Calculations on trigonal PdNi2InSb (space group No. 156) (5 GPa) with r2SCAN yield a lowest zone-center optical phonon frequency (negative if imaginary) of 91.98 cm^-1.
Calculations on a ZnTe (110) (F-43m)/InGaAs2 (100) (P-4m2) [zincblende (110)] heterostructure, fit 3 with r2SCAN+rVV10 (remark: this method missed its lab check) yield a VBO (film relative to the substrate) of -0.17 eV and a CBO (film relative to the substrate) of 1.18 eV.
With r2SCAN+U, we obtain for triclinic MgMo2O2(PO4)2 (space group No. 2) a maximum phonon frequency of 1213 cm^-1, a maximum longitudinal phonon frequency at the Gamma point of 1193 cm^-1, a centroid of the phonon DOS of 475 cm^-1, an equivalent Debye temperature for the first phonon frequency moment of 912 K, a maximum phonon gap of 201 cm^-1 and a zero-point energy correction of 88.4 meV atom⁻¹.
Calculations on SrAg3Ga (space group I4mm) with PBEsol yield a formation energy of -0.2 eV per atom.